{"formula": "KGaGeO4", "sg": "I-4", "xc": "HSE06", "remark": "doubtful: it includes the strain energy of another functional's geometry", "energy of formation [eV/atom]": -1.93}
{"formula": "K3Ce3US8", "sg": "R-3m", "xc": "r2SCAN+rVV10", "energy of formation [eV/atom]": -2.06}
{"formula": "BaSrFe2N6", "sg": "Fm-3m", "xc": "HSE06", "remark": "doubtful: it includes the strain energy of another functional's geometry", "energy of formation [eV/atom]": 0.59}
{"formula": "TaVO5", "sg": "P-1", "xc": "r2SCAN+D3(BJ)", "energy of formation [eV/atom]": -2.74}
{"formula": "GdAg2Zn3", "sg": "P6/mmm", "xc": "r2SCAN", "energy of formation [eV/atom]": -0.26}
{"formula": "Mg4In", "sg": "P21/m", "xc": "r2SCAN", "energy of formation [eV/atom]": -0.08}
{"formula": "ZnBr2", "sg": "I41/acd", "xc": "HSE06+D3", "energy of formation [eV/atom]": -1.00, "experiment": "formation enthalpy -328.7 kJ/mol (298 K)"}
{"formula": "Cr2Se2IBr", "sg": "Pm", "xc": "r2SCAN+rVV10", "energy of formation [eV/atom]": -0.83}
{"formula": "Ti2AuIn", "sg": "Pmmn", "xc": "r2SCAN", "energy of formation [eV/atom]": -0.40}
{"formula": "SrBi2Sb", "sg": "P4/mmm", "xc": "r2SCAN+rVV10", "energy of formation [eV/atom]": -0.50}
{"formula": "Y2RuZn2", "sg": "Immm", "xc": "r2SCAN", "energy of formation [eV/atom]": -0.37}
{"formula": "YRhP", "sg": "I41md", "xc": "PET-OMat-S (machine-learned potential)", "energy of formation [eV/atom]": -1.27}